Computed values

crystal; symmetry; method; result
HfTaV₄; F4̄3m; r2SCAN meta-GGA; "density 10.03 g/cm³; energy above competing phases 46 meV/atom; cohesive energy 5.51 eV/atom; states at Fermi level 1.48 per eV per atom"
Sr₂Ni₂In; Cmmm; r2SCAN meta-GGA; states at the Fermi level 0.59 per eV per atom
spinel zinc aluminum selenide; -; r2SCAN meta-GGA; "vibrational free energy (50 K) 34 meV/atom; vibrational free energy (100 K) 31 meV/atom; vibrational free energy (200 K) 14 meV/atom; vibrational free energy (298 K) -13 meV/atom; vibrational free energy (600 K) -140 meV/atom; vibrational free energy (1000 K) -366 meV/atom"
Hf₂ZrIr₃; Cmmm; r2SCAN meta-GGA; "field gradient Vzz (Zr) -3.91 ×10²¹ V/m²; field gradient's asymmetry (Zr) 0.49"
NiCuAl₃; Cmcm; r2SCAN meta-GGA; calculated band gap 0.00 eV
Ca₂AsAt; R3̄m; r2SCAN+rVV10; formation energy -1.55 eV/atom
Na₄LiBr₅; R3̄m; r2SCAN+rVV10 shifted to the HSE06 gap; "onset of direct absorption at 1 per μm 5.59 eV; calculated onset above band gap 0.01 eV; onset of direct absorption at 10 per μm 6.33 eV; direct absorption at 589 nm 0.00 per μm; efficiency of an ideal solar cell 0.5 μm thick by direct absorption 0.0 %"
La₂Pt₄CuZn₃; P4̄m2; r2SCAN meta-GGA; "quadrupole coupling size (Cu) 0.784 MHz; highest NQR line (Cu) 0.392 MHz"
C7H8N4; P21212; r2SCAN+rVV10 shifted to the HSE06 gap; "onset of direct absorption at 1 per μm 5.63 eV; calculated onset above band gap 0.11 eV; onset of direct absorption at 10 per μm 5.81 eV; direct absorption at 589 nm 0.00 per μm; efficiency of an ideal solar cell 0.5 μm thick by direct absorption 0.0 %"
Hf₆RuIr₅; P2/m; r2SCAN meta-GGA; "permittivity at 633 nm (ε1) 1.6; permittivity at 633 nm (ε2) 21"
Zr₄Mo; C2/m; GGA-PBEsol; bulk modulus 109 GPa
CsSr(N₃)₃; C2/c; r2SCAN with spin–orbit coupling; "valence spin splitting 0.00 meV; valence spin splitting coefficient α 0.00 eV Å; conduction spin splitting 0.00 meV; conduction spin splitting coefficient α 0.00 eV Å"
Y₃CBi; Cmmm; r2SCAN+rVV10; "density 6.74 g/cm³; energy above competing phases -12 meV/atom; cohesive energy 5.39 eV/atom; states at Fermi level 0.49 per eV per atom"
C2H3CuN4; P21/c; r2SCAN+rVV10; "layer spacing in the crystal 3.40 Å; shortest contact between layers 2.35 Å"
Mg₂Ni₃Pt; Cmcm; r2SCAN meta-GGA; calculated band gap 0.00 eV
BaPdBi₂; Cmmm; r2SCAN+rVV10; "permittivity at 633 nm (ε1) -0.73; permittivity at 633 nm (ε2) 16"